Computed values

K2CeF6 in P-62m by r2SCAN+rVV10 => formation energy per atom -3.69 eV per atom
RaIn2O4 in Fd-3m by DFT-r2SCAN => magnetic moment per atom 0.00 Bohr magnetons per atom
InGaSbP3 in P3m1 by PET-OMAD-S (machine-learned potential) => lowest zone-center optical phonon frequency (negative if imaginary) 54.96 cm^-1
Y2AlSi3 in Imm2 by DFT-PBEsol => magnetic moment per atom 0.00 Bohr magnetons per atom